First-principles data

At the r2SCAN level, tetragonal K2PdF4 (P4/mmm, no. 123) (remark: doubtful) shows a hole conductivity effective mass (directional harmonic mean) of 1.483 mₑ.
As measured, NaF (Fm-3m) has a Poisson's ratio of 0.24 (cubic, polycrystal, 293 K), a longitudinal speed of sound of 5.66 km/s (rock salt, polycrystal), a transverse speed of sound of 3.323 km/s (NaCl structure, polycrystal, derived from elastic constants and density, VRH average) and a Debye temperature of 472 K (from elastic constants). At the LDA level, B1 NaF shows a Poisson's ratio (Voigt–Reuss–Hill average) of 0.249, a polycrystalline longitudinal sound velocity of 6.069 km/s, a speed of sound (shear waves, polycrystal) of 3.508 km/s and a θD from the mean sound velocity of 512.7 K.
At the HSE06 level, trigonal Sn2SeI2 (P-3m1, no. 164) shows a calculated minimum direct energy gap of 1.06 eV.
At the r2SCAN level, tetragonal LiPdS (P4/nmm, no. 129) shows a largest atom-resolved magnetic moment of 0.65 μ_B, a μ_0M_s of 0.24 T, an absolute spin polarisation at the Fermi level of 77 % and an E(lowest non-FM order) − E(FM) of 5.6 meV per magnetic atom.
At the r2SCAN level, rhombohedral Na4CaP2 (R-3m, no. 166) shows a heat of formation of -0.63 eV per atom.
At the PBEsol level, Hg2TeS (P-4m2) shows a K0 of 49 GPa.
At the HSE06 level, tetragonal B2AsSb (P-4m2, no. 115) shows a calculated band gap of 1.51 eV.
At the PBEsol level, rhombohedral NaBiF4(11-20) (R-3m, no. 166) (6.2 Å thick) (remark: doubtful: it includes the strain energy of another functional's geometry) shows a surface energy γ of 0.33 J m⁻².